Simulation summary

r2SCAN meta-GGA gives Ta2Ru3Sn2 (R3m) (at 300 K) a lattice thermal conductivity of 10 W/(m K), an isotopically pure lattice thermal conductivity of 11 W/(m K), a lattice thermal conductivity in 100 nm grains of 6.2 W/(m K), a lattice thermal diffusivity of 4.7 mm²/s, an isochoric heat capacity of 2.24 MJ/(m³ K) and a heat capacity weighted anharmonic linewidth percent of frequency of 0.56. r2SCAN meta-GGA predicts that tetragonal Cu$_2$BeSnS$_4$ (#121) (300 K) has a lattice thermal conductivity of 7.2 W/(m K), an isotopically pure lattice thermal conductivity of 7.3 W/(m K), a lattice thermal conductivity in 100 nm grains of 3.1 W/(m K), a lattice thermal diffusivity of 3.6 mm²/s, an isochoric heat capacity of 1.98 MJ/(m³ K) and a heat capacity weighted anharmonic linewidth percent of frequency of 2.2. r2SCAN+U gives CuMnO2 (C2/m) (at 300 K) a lattice thermal conductivity (a) of 10 W/(m K), a lattice thermal conductivity (b) of 28 W/(m K) and a lattice thermal conductivity (c) of 31 W/(m K). r2SCAN+rVV10 gives monoclinic Al$_2$Te$_5$ (#12) (300 K) a lattice thermal conductivity (a) of 0.76 W/(m K), a lattice thermal conductivity (b) of 6.9 W/(m K) and a lattice thermal conductivity (c) of 1.2 W/(m K).